DFT results

At the r2SCAN meta-GGA level, Sr3Sc2In9 (space group No. 71) shows a unit cell volume (28 atoms) of 773.6 Å³ and a volume per atom of 27.63 Å³. At the PET-OMAD-S (machine-learned potential) level, Hf4ZnSi (space group No. 97) shows a unit cell volume of 222.5 Å³, a number of atoms in the cell of 12 and a volume per atom of 18.54 Å³. At the vdW-DF-cx level, Cs2ZrClBr5 (space group I4mm) shows a unit cell volume (Z = 2) of 608.7 Å³ and a volume per atom of 33.82 Å³. At the r2SCAN meta-GGA level, CSi3 (space group No. 67) shows a unit cell volume (16 atoms) of 263.3 Å³. According to DFT-LDA, VCl2I (space group No. 63) has a unit cell volume of 400.6 Å³, a number of formula units Z of 4 and a volume per atom of 25.03 Å³. At the DFT (PBE) level, KBi4O6I (space group P6/mmm) shows a unit cell volume of 328.8 Å³ and a number of formula units Z of 1. According to DFT (PBEsol), Ga2AlSbAs2 (space group No. 44) has a unit cell volume (Z = 2) of 298.5 Å³. At the DFT (PBE) level, WPbSi2O8 (space group No. 6) shows a unit cell volume of 140.7 Å³, a number of atoms in the cell of 12 and a volume per atom of 11.73 Å³.